DFT results

RbAlN4H8 (space group P4/n) by r2SCAN+rVV10 => centroid of the Rb-projected phonon DOS 68 1/cm, centroid of the Al-projected phonon DOS 427 1/cm, centroid of the N-projected phonon DOS 487 1/cm, centroid of the H-projected phonon DOS 1636 1/cm
W3Lu2Ba6O18 (space group R-3m) by r2SCAN meta-GGA => centroid of the Ba-projected phonon DOS 100 1/cm, centroid of the Lu-projected phonon DOS 147 1/cm, centroid of the W-projected phonon DOS 194 1/cm, centroid of the O-projected phonon DOS 402 1/cm
Y5Si4 (space group P21/c) by r2SCAN meta-GGA => centroid of the Y-projected phonon DOS 134 1/cm, centroid of the Si-projected phonon DOS 240 1/cm
Nb2SrO4 (space group Pbcm) by r2SCAN meta-GGA => centroid of the Sr-projected phonon DOS 150 1/cm, centroid of the Nb-projected phonon DOS 284 1/cm, centroid of the O-projected phonon DOS 460 1/cm
CoGe (space group Pnma) by r2SCAN meta-GGA => centroid of the Co-projected phonon DOS 219 1/cm, centroid of the Ge-projected phonon DOS 197 1/cm
CrLaAsO (space group P4/nmm) by r2SCAN meta-GGA => centroid of the La-projected phonon DOS 133 1/cm, centroid of the Cr-projected phonon DOS 181 1/cm, centroid of the As-projected phonon DOS 147 1/cm, centroid of the O-projected phonon DOS 368 1/cm
Ca2RhHfO6 (space group P21/c) by r2SCAN meta-GGA => mean vibrational frequency 327 1/cm, Debye temperature ΘD based on the mean phonon frequency ⟨ω⟩ 627 K, maximum phonon gap 134 1/cm, zero-point energy 60.7 meV atom⁻¹, cv at 298 K 0.435 J/(g K)
Cu3AgF6 (space group C2/m) by r2SCAN meta-GGA => centroid of the Ag-projected phonon DOS 74 1/cm, centroid of the Cu-projected phonon DOS 182 1/cm, centroid of the F-projected phonon DOS 247 1/cm